LiBO2 in P21/c by r2SCAN+rVV10 → magnetic moment 0.00 μB/atom
Fe4Na3O8 in P1, no. 1 by r2SCAN+rVV10 → magnetic moment 0.07 μB/atom
PtPdSr6 in R-3, no. 148 by DFT (r2SCAN) → magnetic moment 0.00 μB/atom
BiEuSr2O3 in C2, no. 5 by r2SCAN+rVV10 → magnetic moment 0.86 μB/atom
Tl2CsBr2Cl in I4/mmm, no. 139 by DFT (r2SCAN) → magnetic moment 0.00 μB/atom
Rb2TeSe2 in Cmc21, no. 36 by r2SCAN+rVV10 → magnetic moment 0.00 μB/atom
GeAsSe in C2/m, no. 12 by r2SCAN+rVV10 → magnetic moment 0.00 μB/atom
Sc6ZrAs3 in P63mc by DFT (r2SCAN) → magnetic moment 0.00 μB/atom